crystal; space group; system; functional; surface energy per unit area [J/m^2]
Li6Mg; R-3; (13-41) face; DFT-r2SCAN; 0.58